- orthorhombic SrMgPtZn2 (Imm2, #44): DFT (r2SCAN) CIE L* 86, a* 1, yellowness (b*) 9, chroma (C*_ab) 9
- orthorhombic Ta2Ni3S8 (Pbam, #55), tantalum interstitial (Ta(i)): r2SCAN with HSE06 band edges (remark: further charges may be stable) (2+/+) double donor level above the valence band 0.75 eV, (2+/+) double donor level below the conduction band 0.33 eV
- monoclinic C6H19N4O7P (P21, #4): r2SCAN + SOC valence-band spin-splitting energy 0.00 meV, magnitude of the conduction-band spin splitting 0.00 meV
- C49-TiSi2: rVV10 density of states within about 0.2 eV of the Fermi energy 0.266 states/eV per atom
- CsSnF2Br (Cm), +1.5% uniaxial strain along [010]: DFT-PBEsol maximum distance from Sn to its first-shell neighbors 2.059 Å, average lateral strain -0.230 %
- cubic Sr4MgRh3O12 (Im-3m, #229): DFT (r2SCAN) interband ε_2 at 3 eV 3.1, interband ε_2 at 5 eV 4.4
- tetragonal SrCrNiAs2 (I-4m2, #119): DFT (r2SCAN) m(Cr) 2.69 μB, m(Ni) -0.65 μB, m(As) -0.15 μB
- NASICON-type MgTi4(PO4)6: DFT (r2SCAN) convex hull distance ΔE_hull 0.0 meV/atom, cohesive energy E_c 5.91 eV/atom, mass per unit volume 2.99 g/cm3
- orthorhombic In2USnO8 (Cmmm, #65): DFT (r2SCAN) m*_DOS (electrons) 23 m0, effective density of states in the conduction band at 300 K 2.8e+21 cm⁻³, energy separation to the next conduction band 0.39 eV, m_h 2.5 m0, m_h* (DOS) 4.0 m0, effective DOS N_v (T = 300 K) 2e+20 cm⁻³
- Ag4ICl3 (I-42m): r2SCAN+rVV10 valence-band hole effective mass within the ab plane 1.4 m0, c-axis hole mass m_h,c 1.4 m0
- tetragonal Mg3Ag7Ga2 (I4/mmm, #139): DFT (r2SCAN) abs. cross section per particle volume (small sphere in water, 400–700 nm) 17 μm²/μm³, abs. cross section per particle volume (small sphere in water, 700–1350 nm) 3.3 μm²/μm³
- monoclinic Li2BaCdSb2 (C2/m, #12): DFT (r2SCAN) (remark: doubtful: the gap is so narrow that the bands may be inverted) hole effective mass m_h* harmonically averaged over directions 0.279 m0
- trigonal Ta3VCr8 (P3m1, #156): DFT (r2SCAN) V_zz(V) 0.17 ×10²¹ V/m², asymmetry parameter of the electric field gradient at V 0.00, magnitude of e²qQ/h at the V site 0.218 MHz, highest pure quadrupole resonance frequency of vanadium 0.047 MHz
- CoTh2Br2 (C2/m): r2SCAN+rVV10 3d-projected electron count per Co site in the occupied bands 7.9, E_F-referenced center of mass of the occupied Co 3d partial DOS -2.07 eV, 6d-projected electron count per Th site in the occupied bands 2.7, E_F-referenced center of mass of the occupied Th 6d partial DOS -2.50 eV, 5f-projected electron count per Th site in the occupied bands 0.5, E_F-referenced center of mass of the occupied Th 5f partial DOS -1.98 eV
- monoclinic Y6AgS5 (C2/m, #12): DFT (r2SCAN) interband ε_2 at 0.5 eV 37, interband ε_2 at 0.75 eV 36, interband ε_2 at 1 eV 36, interband ε_2 at 1.25 eV 34, interband ε_2 at 1.5 eV 27, interband ε_2 at 2 eV 10
- orthorhombic SrGa2Te4 (Cccm, #66): r2SCAN+rVV10 r.m.s. amplitude of vibration of strontium parallel to the a axis at 298 K 0.149 Å, root-mean-square displacement of strontium atoms along b at 298 K 0.122 Å, rms thermal displacement of Sr atoms parallel to c at 298 K 0.121 Å, r.m.s. amplitude of vibration of gallium parallel to the a axis at 298 K 0.098 Å, root-mean-square displacement of gallium atoms along b at 298 K 0.123 Å, rms thermal displacement of Ga atoms parallel to c at 298 K 0.125 Å
- tetragonal LaSbOSe2 (P4/nmm, #129): r2SCAN+rVV10 5d-projected electron count per La site in the occupied bands 1.3, E_F-referenced center of mass of the occupied La 5d partial DOS -3.48 eV, 4f-projected electron count per La site in the occupied bands 0.2, E_F-referenced center of mass of the occupied La 4f partial DOS -2.61 eV, 5s-projected electron count per Sb site in the occupied bands 1.9, E_F-referenced center of mass of the occupied Sb 5s partial DOS -9.06 eV
- monoclinic IrPt2Ga8 (C2/m, #12): DFT (r2SCAN) (remark: metallic, and in good metals electrons carry most of the heat) K/μ 2.35, longitudinal acoustic velocity 4.10 km/s, shear wave velocity 2.14 km/s, v_m 2.39 km/s, Debye characteristic temperature 280 K, minimum lattice thermal conductivity κ_min 0.72 W/m·K
- TlHoS2 (R-3m), electrons: r2SCAN + SOC S (300 K, doping 1e+18 cm⁻³) -611 uV/K, S (300 K, doping 1e+19 cm⁻³) -413 uV/K, S (300 K, doping 1e+20 cm⁻³) -219 uV/K, S (300 K, doping 1e+21 cm⁻³) -65 uV/K
- Rb2VSe3 (C2/m): DFT (r2SCAN) Curie-Weiss temperature θ_CW -308 K
- film of hexagonal Pt2B(0001) on cubic PbS(100): r2SCAN+rVV10 smallest cross-interface atomic separation 2.41 Å
- cubic Ca4Al6O12S (I-43m, #217), electrons in the conduction band: r2SCAN + SOC S (600 K, doping 1e+18 cm⁻³) -479 uV/K, S (600 K, doping 1e+19 cm⁻³) -284 uV/K, S (600 K, doping 1e+20 cm⁻³) -114 uV/K
- monoclinic Na3BiZn2O6 (C2/m, #12): hybrid DFT (HSE06) theoretical minimum direct band gap 2.92 eV, bandgap calculated with spin–orbit coupling (SOC) 2.87 eV
- tetragonal La4ScTe5 (I4/mmm, #139): r2SCAN+rVV10 real relative permittivity (n² − k²) at 633 nm 1.4, Im(ε) at 633 nm 3.3